formula & symmetry & theory & bulk modulus [GPa] \\
\hline
La8Bi4AsTe3 & R-3m & r2SCAN+rVV10 & 58 \\
Ca2ScBiO6 & R-3 & MACE-MPA-0 (machine-learned potential) & 128 \\